With r²SCAN+rVV10, we obtain for a sheet of InTe in P63/mmc (3 layers) an energy of cleavage of 0.23 J/m^2.
With LDA, we obtain for a freestanding sheet of monoclinic HfTaSe4 in P2/m, monoclinic (2L) an energy of cleavage of 0.38 J/m^2.
With rev-vdW-DF2, we obtain for a freestanding sheet of rhombohedral GeSb2Se4 in R3m, rhombohedral (2L) an energy of cleavage of 0.41 J/m^2.
Calculations on a sheet of Ga2TeSe in P63mc (2 layers) with LDA yield an energy of cleavage of 0.16 J/m^2.
With PBE+D3(BJ), we obtain for a freestanding sheet of kawazulite (Bi2Te2Se) (3L) an energy of cleavage of 0.44 J/m^2.
With PBE+D3(BJ), we obtain for a freestanding sheet of tetradymite-type Sb2SeTe2 (2L) an energy of cleavage of 0.46 J/m^2.
Calculations on a sheet of alpha-GeSe in Pnma (1 layer) with rev-vdW-DF2 (remark: doubtful) yield an energy of cleavage of 0.46 J/m^2.
Calculations on a freestanding sheet of yellow thallium monoiodide (2L) with LDA yield an energy of cleavage of 0.39 J/m^2.
With r²SCAN+rVV10, we obtain for a freestanding sheet of monoclinic In3GaSe3S in Pm, monoclinic (2L) an energy of cleavage of 0.25 J/m^2.
With PBE+D3(BJ), we obtain for a freestanding sheet of monoclinic SnSiS2Se2 in Pm, monoclinic (1 ML) an energy of cleavage of 0.35 J/m^2.
With rev-vdW-DF2, we obtain for a sheet of GeTiO3 in R-3 (1 layer) an energy of cleavage of 0.18 J/m^2.
Calculations on a freestanding sheet of tetragonal lanthanum oxide iodide in P4/nmm, tetragonal (1 ML) with LDA yield an energy of cleavage of 0.16 J/m^2.